Calculated properties

fluorite CaF2, hole-type charge carriers by HSE06 + spin-orbit coupling → highest power factor over relaxation time (300 K) 38 ×10¹⁰ W/(m K² s), highest power factor over relaxation time (600 K) 77 ×10¹⁰ W/(m K² s), highest power factor over relaxation time (900 K) 100 ×10¹⁰ W/(m K² s)
monoclinic BiInTe3 (P21/m, #11), electron transport by HSE06 + spin-orbit coupling → highest power factor over relaxation time (300 K) 4.3 ×10¹⁰ W/(m K² s), highest power factor over relaxation time (600 K) 9.0 ×10¹⁰ W/(m K² s), highest power factor over relaxation time (900 K) 12 ×10¹⁰ W/(m K² s)
TlAlMo2O8 (P-3m1), electrons by HSE06 + spin-orbit coupling → highest power factor over relaxation time (300 K) 21 ×10¹⁰ W/(m K² s), highest power factor over relaxation time (600 K) 29 ×10¹⁰ W/(m K² s), highest power factor over relaxation time (900 K) 27 ×10¹⁰ W/(m K² s)
tetragonal Cu2BeGeS4 (I-42m, #121), electron transport by HSE06 + spin-orbit coupling → highest power factor over relaxation time (with a coefficient of at least 100 microvolt per K, 300 K) 7.4 ×10¹⁰ W/(m K² s)